{"formula": "BaLa3SbTe3", "sg": "P4/mmm, no. 123", "xc": "r²SCAN", "cell volume [Å³]": 292.6, "number of formula units Z": 1}
{"formula": "Zr2Mn3Si", "sg": "R-3m, no. 166", "xc": "r²SCAN", "cell volume (hexagonal axes) [Å³]": 283.5, "number of atoms in the cell": 18}
{"formula": "AgGaTe2", "sg": "I-42d, no. 122", "xc": "r2SCAN0", "cell volume (Z = 4) [Å³]": 486.4, "volume per atom [Å³]": 30.40}
{"formula": "TaS2", "sg": "R-3m, no. 166", "xc": "LDA", "cell volume (hexagonal axes, Z = 3) [Å³]": 166.3}
{"formula": "LiEu2CuN2", "sg": "P42/mnm, no. 136", "xc": "r²SCAN", "cell volume (12 atoms) [Å³]": 194.9, "volume per atom [Å³]": 16.24}
{"formula": "InGa3Sb4", "sg": "P-43m, no. 215", "xc": "PET-OMat-S (machine-learned potential)", "cell volume (8 atoms) [Å³]": 253.0, "volume per atom [Å³]": 31.63}
{"formula": "corundum-type Rh2O3", "xc": "MACE-MPA-0 (machine-learned potential)", "cell volume (hexagonal axes, 30 atoms) [Å³]": 328.2, "volume per atom [Å³]": 10.94}
{"formula": "Ag2AlBiO4", "sg": "P2/m, no. 10", "xc": "r²SCAN", "cell volume [Å³]": 114.0, "number of atoms in the cell": 8}
{"formula": "Cs2SnF6", "sg": "P-62m, no. 189", "xc": "HSEsol", "cell volume (Z = 1) [Å³]": 147.8}
{"formula": "HfZrN2", "sg": "P63/mmc", "xc": "r²SCAN", "cell volume [Å³]": 94.64, "number of atoms in the cell": 8}
{"formula": "ErFe2Ga2C", "sg": "P4/mmm, no. 123", "xc": "r²SCAN", "cell volume (6 atoms) [Å³]": 83.04}
{"formula": "Ta5Rh", "sg": "Cmmm, no. 65", "xc": "r²SCAN", "cell volume (12 atoms) [Å³]": 206.0}
{"formula": "Ga3PSb2", "sg": "Imm2", "xc": "LDA", "cell volume (Z = 2) [Å³]": 297.7}
{"formula": "GaIn4N5", "sg": "I-4m2, no. 119", "xc": "HSE06", "cell volume [Å³]": 291.5, "number of formula units Z": 2, "volume per atom [Å³]": 14.58}
{"formula": "KRbLaYS4", "sg": "P2/m, no. 10", "xc": "LDA", "cell volume (Z = 1) [Å³]": 212.2, "volume per atom [Å³]": 26.52}
{"formula": "As2SSe2", "sg": "C2/m, no. 12", "xc": "HSE06+D3(BJ)", "cell volume [Å³]": 207.6, "number of atoms in the cell": 10}